First-principles data

At the DFT (r2SCAN) level, WTi4 (space group No. 11) shows a nearest-neighbour Ti–W distance of 2.56 Å and a NN Ti–Ti separation of 2.73 Å. According to DFT (r2SCAN), AgCuSc2 (space group No. 225) has a shear elastic modulus of 38.2 GPa, a Young's modulus of 101 GPa, a Poisson's ratio of 0.32, a crystallographic density D_x of 5.86 g/cc, a bulk modulus under hydrostatic loading of 92.3 GPa and a Ranganathan–Ostoja-Starzewski anisotropy index of 0.34.